| compound | symmetry | system | method | V/N [Å³ per atom] |
|---|---|---|---|---|
| AgAuZnAl | F-43m | - | DFT (r2SCAN) | 15.7 |
| AuMgZr | No. 129 | - | DFT (r2SCAN) | 20.1 |
| HNaS | No. 87 | +2.4% biaxial strain in the (001) plane | DFT (r2SCAN) | 18.2 |
| GeTe3Tl2 | No. 62 | - | r²SCAN+rVV10 | 32.3 |